[r2SCAN+U] RbCoAsO4 [R-3]: me* = 0.45 mₑ
[DFT-HSE06] monoclinic MnGeO4 [C2/m]: me* = 0.72 mₑ
[r2SCAN+rVV10] C14H18N4O3 [P-1]: me* = 4.90 mₑ
[r2SCAN+D3(BJ)] monoclinic Ga2IBr [C2/m] (remark: doubtful): me* = 0.17 mₑ
[SG4] tetragonal LiAgAlInS4 [I-4], +0.75% shear strain between [001] and [100]: me* = 0.26 mₑ
[DFT-r2SCAN] cubic Na2TiTeO6 [Fm-3m]: me* = 0.44 mₑ
[r2SCAN+D3(BJ)] SrAg2Te2 [I4/mmm]: me* = 0.23 mₑ
[r2SCAN+rVV10] Pb3In2Br8 [C2/m]: me* = 0.55 mₑ
[DFT-r2SCAN] BaZrMoN4 [P21/m]: me* = 1.30 mₑ
[rSCAN] orthorhombic RbScGaF7 [Amm2]: me* = 0.65 mₑ
[r2SCAN+rVV10] MgCl2·4H2O [Pbcn]: me* = 0.45 mₑ
[AM05] orthorhombic KCO2H [Cmcm], +2% biaxial strain in the (100) plane, other dimensions held: me* = 2.14 mₑ